DFT results

## Bi6PuO12 (space group R-3)
r2SCAN meta-GGA results
net magnetic moment: 0.00 μB/formula unit

## Na3Gd3Se2S4 (space group P-3m1)
DFT (PBE) results
net magnetic moment: 0.00 μB/formula unit